We ran r²SCAN+U on Fe2TiO5 (Cmcm) and found that its cell volume V (32 atoms) is 366.7 Å³. When Si (Pm-3m) is calculated with DFT-PBEsol, the unit cell volume (1 atom) is 15.93 Å³. When ZnHgSnGeP4 (I-4) is calculated with DFT-r2SCAN, the cell volume (16 atoms) is 359.5 Å³. We ran DFT-r2SCAN on tetragonal Mg2MoRh5B2 (magnesium molybdenum rhodium boride) (P4/mbm) and found that its volume of the unit cell (Z = 2) is 262.4 Å³. When Cs2RbPaSe4 (P2/m) is calculated with r²SCAN+rVV10, the conventional cell volume (8 atoms) is 295.3 Å³. We ran DFT-PBE on LiSnS2 (R-3m) and found that its volume of the conventional unit cell (hexagonal axes, 12 atoms) is 237.4 Å³. When monoclinic PtTeSe (P2/m) is calculated with r²SCAN+D3(BJ), the cell volume V is 137.9 Å³ and the number of atoms in the cell is 6. We ran PET-OMat-S (machine-learned potential) on rhombohedral MgPbZn4S6 (magnesium lead zinc sulfide) (R3m) and found that its unit-cell volume (hexagonal axes, Z = 3) is 817.7 Å³ and its volume per atom is 22.71 Å³. When rhombohedral InGaZnO4 (indium gallium zinc oxide) (R3m) is calculated with MACE-MPA-0 (machine-learned potential), the cell volume V (hexagonal axes) is 256.4 Å³, the number of formula units Z is 3 and the volume per atom is 12.21 Å³. We ran r²SCAN+rVV10 on Pb2Si4C3Ge3 (P3m1) and found that its cell volume V (12 atoms) is 213.1 Å³. We ran PET-OMAD-S (machine-learned potential) on Na2PtH4 (I4/mmm) and found that its volume of the unit cell is 179.0 Å³, its number of formula units Z is 2 and its volume per atom is 12.79 Å³. When monoclinic NaCaBiSe3 (sodium calcium bismuth selenide) (Cm) is calculated with r²SCAN+rVV10, the cell volume V is 314.6 Å³ and the number of formula units Z is 2. We ran DFT-r2SCAN on monoclinic MgHgZn2TeSe3 (Cm) and found that its volume of the conventional unit cell is 426.1 Å³ and its number of formula units Z is 2. When trigonal Na3SbO3 (P-3) is calculated with DFT-PBE, the unit cell volume (Z = 2) is 256.1 Å³ and the volume per atom is 18.29 Å³. We ran PBE+U on hexagonal Gd2CoSi3 (gadolinium cobalt silicide) (P6/mmm) and found that its volume of the conventional unit cell (12 atoms) is 227.2 Å³ and its volume per atom is 18.93 Å³. When Sr3ZrSe5 (C2/c) is calculated with DFT-r2SCAN, the cell volume V (36 atoms) is 1105 Å³. We ran HSEsol on rhombohedral CsN3 (cesium nitride) (R-3m) and found that its cell volume V (hexagonal axes, 12 atoms) is 321.7 Å³. We ran MACE-MPA-0 (machine-learned potential) on monoclinic Ni-Cu compound NiCu4 (C2/m) and found that its volume of the unit cell (10 atoms) is 117.6 Å³. We ran DFT-PBE on trigonal PbHgSSe (P3m1) and found that its unit-cell volume (4 atoms) is 134.5 Å³ and its volume per atom is 33.63 Å³. When Li2PaI6 (P-31c) is calculated with r²SCAN+rVV10, the cell volume V is 656.5 Å³ and the number of formula units Z is 2. We ran DFT-HSE06 on SrMgSn2O6 (C2/m) and found that its unit cell volume (Z = 2) is 299.4 Å³. When monoclinic Mo2S3Se (P21/m) is calculated with DFT (LDA), the volume of the conventional unit cell (12 atoms) is 213.4 Å³. When fcc Ti is calculated with DFT-PBE, the cell volume (4 atoms) is 69.15 Å³. When orthorhombic Li-Rh-Al compound LiRhAl3 (Cmcm) is calculated with r²SCAN+rVV10, the unit cell volume (20 atoms) is 275.8 Å³. When hexagonal Lu6IrTeSe (P-62c) is calculated with DFT-r2SCAN, the unit cell volume (18 atoms) is 432.4 Å³ and the volume per atom is 24.02 Å³. When tetragonal La-Co-Zn compound LaCo4Zn8 (I4/mmm) is calculated with DFT-r2SCAN, the unit cell volume is 377.5 Å³ and the number of atoms in the cell is 26. When Y3ScRh4Te4 (P-43m) is calculated with mBEEF, the unit cell volume (Z = 1) is 263.3 Å³. When orthorhombic Ba4AsCl5 (Immm) is calculated with vdW-DF-C09, the cell volume is 698.3 Å³ and the number of formula units Z is 2. When rhombohedral CrO2 (chromium oxide) (R3m) is calculated with r²SCAN+rVV10, the volume of the unit cell (hexagonal axes, 9 atoms) is 85.16 Å³. When monoclinic SnTi2O6 (tin titanium oxide) (C2) is calculated with AM05, the cell volume V is 339.7 Å³ and the number of atoms in the cell is 18. We ran DFT-PBEsol on moganite (SiO2) and found that its unit cell volume (36 atoms) is 467.0 Å³. We ran BEEF-vdW on tetragonal Ti-Au compound TiAu2 (I4/mmm) and found that its volume of the unit cell is 105.6 Å³ and its number of atoms in the cell is 6.